DFT results

compound; space group; case; functional; result
PdK2P2; Cmcm, orthorhombic; -; r2SCAN+rVV10; "largest atomic magnetic moment 0.10 Bohr magnetons; saturation magnetic polarisation J_s 0.06 T; magnitude of the spin polarisation P at the Fermi energy 24 %"
ordered Sc0.5Al0.5N (110); P4/mmm, tetragonal; slab thickness = 8.6 Å; r²SCAN; VBM depth below vacuum 3.73 eV
diniobium nitride; P6_3/mmc, hexagonal; -; r²SCAN; volume 13.6 A^3/atom
Zn2HgS3; I-4m2, tetragonal; -; GGA-PBEsol; Debye temperature (elastic) 260.4 K